crystal  symmetry  case  method  remark  result  observed
Sc$_{2}$BiSb  P4/mmm  -  PET-OMAD-S (machine-learned potential)  -  transverse wave speed c$_{T}$ in a polycrystalline solid 2.289 km/s; elastic-constant Debye temperature T$_{D}$ 258.6 K  -
magnesium metastannate (MgSnO$_{3}$)  R3c  -  DFT (r2SCAN)  -  mean atomic volume 11.1 Å³/atom  -
3C-carborundum  F$\bar{4}$3m  shear strain of +1.8% between the [001] and [110] directions  GW (G0W0 from PBE)  -  theoretical E$_{g}$^dir 5.490 eV  unstrained SiC (cubic, F-43m): smallest direct gap = 6.0 eV (300 K)
CdV2O6  Fm-3m  -  PET-MAD-S 1.6+D3(BJ) (machine-learned potential)  -  lowest optical-branch frequency at the BZ center (negative for an imaginary mode) -450.3 cm-1  -
hexagonal magnesium diboride  -  under 10 GPa  DFT-PBEsol  without LO-TO splitting  highest phonon wavenumber at q = 0 (without LO–TO splitting) 719 cm-1  -
BaAg2S2  I41/amd  -  DFT (r2SCAN)  -  formation energy from the elements -1.07 eV/atom  -
CsDyMg$_{2}$S$_{4}$  R$\bar{3}$m  -  r2SCAN+rVV10  4f levels left out  theoretical band gap 2.18 eV  -
BaZnTiO$_{4}$  Cc  -  DFT (r2SCAN)  -  formation energy from the elements -2.83 eV/atom  -